Simulation summary

| Crystal | Symmetry | Case | Functional | Remark | Result |
|---|---|---|---|---|---|
| tungsten aluminum gallium sulfide (W2AlGaS8) | Cm | shear strain of +6.75% between the [010] and [100] directions | r2SCAN+SOC | doubtful: the gap is so narrow that the bands may be crossed or inverted | calculated smallest valence-to-conduction band gap at the same k-point 0.575 eV |
| Zn2Te3O8 | C2/c | - | the study of doping limits (r2SCAN, against HSE06's band edges) | - | CBM energy minus n-type Fermi-level pinning energy 1.31 eV; Fermi-level limit for hole doping, measured upward from the top of the valence band 1.24 eV |
| SrCu(OH)4·H2O | P2/c | (100) surface, ending in half a plane of O over H and H | DFT-r2SCAN | - | magnetic moment within the atomic spheres of the uppermost Cu atoms 0.67 μB |
| PdTaF6 | - | O substituting for F (site 1 of 2) in a sheet, 1 in 24 | DFT-r2SCAN | - | cell length a 5.199 Å; cell parameter along the b axis 5.632 Å; vertical distance between the top and bottom atoms 3.629 Å; mean distance between the dopant and the closest atom 1.813 Å; relative change in area per atom 0.056 % |